Calculations on alpha-boron oxide with Boltzmann equation in r2SCAN yield a share of the lattice thermal conductivity that is tunnelling between modes at 300 K by the Boltzmann equation in r2SCAN of 4.00 %, a ratio of the best direction's lattice thermal conductivity to the worst's at 300 K by the Boltzmann equation in r2SCAN of 2.19, a lattice thermal conductivity in its worst direction at 300 K by the Boltzmann equation in r2SCAN of 4.97 W/(m K), a mean width of the phonons, as a share of their frequency, at 300 K by the Boltzmann equation in r2SCAN of 1.10 % and a mean lattice thermal conductivity in r2SCAN at 300 K of 8.9 W/(m K). When B2O3 (amorphous) is measured, the thermal conductivity is 0.58 W/(m K) (300 K).
With Boltzmann equation in r2SCAN, we obtain for Gd6WO12 (No. 148) a share of the lattice thermal conductivity that is tunnelling between modes at 300 K by the Boltzmann equation in r2SCAN of 11.06 % and a mean width of the phonons, as a share of their frequency, at 300 K by the Boltzmann equation in r2SCAN of 2.57 %.
With Boltzmann equation in r2SCAN, we obtain for Zn2SnSiN4 (No. 31) a share of the lattice thermal conductivity that is tunnelling between modes at 300 K by the Boltzmann equation in r2SCAN of 0.40 %, a ratio of the best direction's lattice thermal conductivity to the worst's at 300 K by the Boltzmann equation in r2SCAN of 1.28, a lattice thermal conductivity in its worst direction at 300 K by the Boltzmann equation in r2SCAN of 32.32 W/(m K), a mean width of the phonons, as a share of their frequency, in r2SCAN at 300 K of 0.7 % and a mean lattice thermal conductivity in r2SCAN at 300 K of 37.92 W/(m K).
Calculations on tetraindium tritelluride (No. 58) with Boltzmann equation in r2SCAN yield a share of the lattice thermal conductivity that is tunnelling between modes at 300 K by the Boltzmann equation in r2SCAN of 17.25 %, a ratio of the lattice thermal conductivity in r2SCAN at 300 K in the best direction to that in the worst of 2.37, a lattice thermal conductivity in r2SCAN at 300 K in the worst direction of 0.37 W/(m K), a mean width of the phonons, as a share of their frequency, in r2SCAN at 300 K of 3.8 % and a mean lattice thermal conductivity at 300 K by the Boltzmann equation in r2SCAN of 0.60 W/(m K).